According to CCSD(T) embedded in RPA+, diffusion of interstitial Cl in zinc-blende gallium monoarsenide (+1 charge state) (remark: not checked against measurements) has a migration energy Em for 3D transport of 1.17 eV.
According to GW (G0W0@HSE06), Y2ScGaO6 (R-3) (at the lattice parameters of Y2ScAlO6) has a calculated lowest direct bandgap of 6.975 eV and a median optical excitation energy of 11.07 eV.
According to r²SCAN, Ca2Ag3RuO6 (C2/m) (calculated at 600 K) has a cutoff frequency for 50% of the phonon heat transport in 100 nm grains of 124 1/cm and a cutoff frequency for 90% of the phonon heat transport in 100 nm grains of 253 1/cm.
At the r²SCAN level, TiTaN (P3m1) shows an enthalpy of formation of -1.27 eV per atom.
According to r²SCAN, Na2BeB2O5 (C2/c) has a mean force-constant self-term for Na of 57 N/m, a mean force-constant self-term for Be of 265 N/m, a mean force-constant self-term for B of 661 N/m and a mean force-constant self-term for O of 380 N/m.
At the r²SCAN level, Rh4Bi4Se3S (R3) (+1.6% strain along the [11-20] axis, no transverse cell relaxation) shows a minimum optical phonon frequency ω_min at the Γ point (imaginary modes negative) of 78.16 1/cm.
At the r²SCAN level, the (017) surface of Ru4Si3 (Pnma) (ending in Ru4Si3 over Ru4Si3) shows an E_vac − EF of 4.86 eV.
At the r2SCAN+U level, BaSn2VF8 (P-1) shows a C44 of 16.8 GPa, a C55 of 19.0 GPa, a C66 of 34.4 GPa, a C14 of -3.6 GPa, a C15 of -1.0 GPa and a C16 of -2.6 GPa.
At the HSE06+SOC level, mobile electrons in C8H8Cl2N4Zn (Ccce) shows a Seebeck coefficient at 600 K and a carrier concentration of 1e+18 cm⁻³ of -720 uV/K, a Seebeck coefficient at 600 K and a carrier concentration of 1e+19 cm⁻³ of -522 uV/K, a Seebeck coefficient at 600 K and a carrier concentration of 1e+20 cm⁻³ of -325 uV/K and a Seebeck coefficient at 600 K and a carrier concentration of 1e+21 cm⁻³ of -133 uV/K.
At the r²SCAN level, Li2UPu3S6 (C2/m) shows a net magnetic moment μ of 0.00 μ_B/atom.
At the r²SCAN level, Mn2CuAl (P4mm) shows a ρλ product along the least favorable axis of 16.0 ×10⁻¹⁶ Ω m² and a spin polarization of the current of -23 %.
At the r2SCAN+rVV10 level, C16H10O4 (P21/c) shows an average Bader charge of C of 0.22 e, an average Bader charge of H of 0.10 e and an average Bader charge of O of -1.14 e.
At the r2SCAN+rVV10 with HSE06 band edges level, a chalcopyrite MgGeP2(001)/cubic Ge(110) junction, fit 2 shows a barrier height for holes going from MgGeP2 to Ge of -1.18 eV and a barrier height for electrons going from Ge to MgGeP2 of 0.234 eV.
According to GGA-PBEsol, wolframite-type scandium orthoniobate (uniaxial strain ε = -1% along [001]) has an atomic volume of 11.5 Å^3/atom.
At the r2SCAN+U level, Mo4O11 (Cc) shows a magnetic polarization J of 0.025 T.
At the GGA-PBEsol level, CaSrGe (F-43m) shows an elastic modulus C44 of 14.39 GPa, a Voigt-Reuss-Hill Poisson ratio ν_VRH of 0.255, a polycrystalline P-wave velocity of 4.202 km s⁻¹, a polycrystalline shear wave velocity of 2.411 km s⁻¹ and a Debye temperature (elastic) of 248.4 K.
According to HSE, a C_O center in N40O20Si40 glass (average over sites) (remark: this method missed its lab check in oxides; a learned potential made the glass) has an Et − EV, vertical transition +2 → +1 of 2.50 eV, a vertical trap depth below the conduction band edge for q = +2 → +1 of 2.17 eV, an Et − EV, vertical transition +1 → 0 of 2.86 eV, a vertical trap depth below the conduction band edge for q = +1 → 0 of 1.82 eV, an Et − EV, vertical transition 0 → -1 of 3.89 eV and a vertical trap depth below the conduction band edge for q = 0 → -1 of 0.81 eV.
At the r²SCAN level, NiPdP (P-62m) shows a volume-normalised absorption cross-section of a small spherical particle in water over 400–700 nm of 17 μm²/μm³ and a volume-normalised absorption cross-section of a small spherical particle in water over 700–1350 nm of 6.2 μm²/μm³.
At the r2SCAN with HSE06 band edges level, a Vac_P center in MgSiAsP (Cc) (remark: further charges may be stable) shows a number of unpaired electrons per defect of charge +3 of 0.00, a number of unpaired electrons per defect of charge +1 of 0.00, a number of unpaired electrons per defect of charge 0 of 1 and a number of unpaired electrons per defect of charge -1 of 0.00.
According to r2SCAN+rVV10, P-6m2 TaN(10-10) on P3121 Te(10-10) has a closest atomic contact across the interface of 2.70 Å and an interface dipole Δ of 0.602 eV.
At the r²SCAN level, BiMgPtO6 (P4_2nm) shows an EFG tensor eigenvalue Vzz for Bi of 19.2 ×10²¹ V/m², a ηQ(Bi) of 0.24, a Bi NQCC (absolute value) of 196 MHz, a max. NQR freq. (Bi) of 32.5 MHz, an EFG tensor eigenvalue Vzz for Mg of 0.78 ×10²¹ V/m² and a ηQ(Mg) of 0.12.
At the r2SCAN+U level, BiNi4O8 (R-3) shows an occupation n_2p per O atom of 5.0 and an O 2p-band center vs. EF (occupied states) of -3.37 eV.
At the r²SCAN level, Sc on Zr's site next to Ti on Zr's site in monoclinic ZrO2 (P21/c) shows a (1-/2-) defect level above the top of the valence band of 3.60 eV.
According to r2SCAN+U, BaLa4Cu5O12 (P4/m) has an energy above the convex hull of 12 meV/atom and a density of 6.87 g/cc.
According to r2SCAN+rVV10, GeCl4 (P21/c) has an energy above the convex hull of 0.0 meV/atom, a cohesive energy of the solid of 3.02 eV per atom and a density of 2.53 g/cc.
According to r²SCAN, AgAu8Zn6 (R-3) has an atomic volume of 17.3 Å^3/atom.
At the r²SCAN level, MnCoP2 (Pmc2_1) shows an enthalpy of formation of -0.53 eV per atom.
At the r2SCAN+rVV10 level, the rhombohedral LiPb(11-20)/tetragonal CdZnTe2(112) [zincblende (110)] interface shows a closest atomic contact across the interface of 2.73 Å and an interface dipole Δ of -0.67 eV.
At the GGA-PBEsol level, a (11-20)-oriented Mn2ZnC surface (R-3m) (film thickness 8.4 Å) shows an E_vac − EF of 4.10 eV.
At the r2SCAN+rVV10 level, C10H10Cl2N2O (P-1) shows a calculated energy band gap of 3.85 eV.
According to r2SCAN+rVV10, Al2O3–HfO2 glass (38.9 mol% Al2O3, 61.1 mol% HfO2) (remark: a learned potential made the glass; this method failed its lab check; its conductivities tend to be low) has an AF thermal conductivity at 600 K of 1.17 W/m-K.
According to HSE, a H_i center in fergusonite lutetium orthoniobate (C2/c) has a (1+/0) defect level above the top of the valence band of 4.05 eV, a (1+/0) defect level below the bottom of the conduction band of 1.17 eV, a (0/1-) defect level above the top of the valence band of 4.06 eV and a (0/1-) defect level below the bottom of the conduction band of 1.17 eV.